Calculated properties

We ran PBEsol on Al2PAs (space group R3m) and found that its lowest ω_opt(Γ) (< 0 if imaginary) is 61.49 cm-1, its coefficient of linear expansion at room temperature averaged over the three principal axes is 3.595 ppm/K, its Grüneisen coefficient at a temperature of 300 K is 0.520, its Cp (300 K) is 85.72 J/(mol K) and its standard entropy at 298.15 K is 96.76 J/(mol K).
When GaNH6 (space group R3m) is calculated with a learned potential, harmonic, on a structure that the potential relaxed and DFT didn't, the MLIP ratio of the top to the bottom of the first phonon gap (1 if gapless) is 1.62, the ZPE (MLIP) is 209.9 meV atom⁻¹ and the vibrational contribution to the entropy at T = 298 K (ML potential) is 104.8 J/(mol K).
When Rh3Te4 (space group C2/m) (element: Te) is calculated with a learned potential, harmonic, at constant volume, on a structure that the potential relaxed and DFT didn't, the MLIP harmonic CV(298 K) is 165.2 J/(mol K).
We ran PET-OMAD-S (machine-learned potential) on AlYN2 (space group P3m1) and found that its lowest ω_opt(Γ) (< 0 if imaginary) is 157.5 cm-1, its coefficient of linear expansion at room temperature averaged over the three principal axes is 6.499 ppm/K, its CTE perpendicular to c at room temperature is 11.81 ppm/K, its c-axis coefficient of thermal expansion (CTE) at room temperature is -4.124 ppm/K, its Grüneisen coefficient at a temperature of 300 K is 1.140 and its Cp (300 K) is 75.28 J/(mol K).